Calculated properties

BEEF-vdW run on Ag4Al (R-3m) finished: unit cell volume (hexagonal axes) = 270.4 Å³, number of formula units Z = 3
r²SCAN+rVV10 run on orthorhombic IF3 (Pnma) finished: unit cell volume (16 atoms) = 275.0 Å³
DFT (PBEsol) run on InGaN2 (P3m1) finished: unit cell volume = 53.42 Å³, number of atoms in the cell = 4
r²SCAN+rVV10 run on orthorhombic Li4IBr2Cl (Pmn2_1) finished: unit cell volume = 400.5 Å³, number of formula units Z = 2
AM05 run on 4H-SiC finished: unit cell volume = 82.34 Å³, number of formula units Z = 4
DFT (PBEsol) run on rhombohedral Si2GeSn (R3m) finished: unit cell volume (hexagonal axes) = 287.6 Å³, number of atoms in the cell = 12
MS2 run on PdSi (P4/nmm) finished: unit cell volume (Z = 2) = 55.89 Å³
PET-OMAD-S (machine-learned potential) run on tetragonal InK4Cl5 (I4/m) finished: unit cell volume (20 atoms) = 610.2 Å³
optB86b-vdW run on monoclinic Ir5La7 (C2/m) finished: unit cell volume (Z = 2) = 658.8 Å³
MACE-MPA-0 (machine-learned potential) run on trigonal CaBa3Si2O9 (P-3m1) finished: unit cell volume = 197.2 Å³, number of formula units Z = 1, volume per atom = 13.15 Å³
SevenNet-l3i5 (machine-learned potential) run on orthorhombic Hg3S2Se (Cmc2_1) finished: unit cell volume (24 atoms) = 679.0 Å³
rVV10 run on trigonal Nb2W2SSe7 (P3m1) finished: unit cell volume (12 atoms) = 261.5 Å³, volume per atom = 21.79 Å³
DFT (PBEsol) run on cubic GaTaF3 (Pm-3m) finished: unit cell volume (5 atoms) = 73.27 Å³
BEEF-vdW run on MgZn3C4N8 (R-3m) finished: unit cell volume (hexagonal axes) = 537.3 Å³, number of formula units Z = 3
DFT (r2SCAN) run on cubic TiRb2F6 finished: unit cell volume = 630.4 Å³, number of formula units Z = 4
DFT (r2SCAN) run on cubic Ta2N3 (Ia-3) finished: unit cell volume (80 atoms) = 928.8 Å³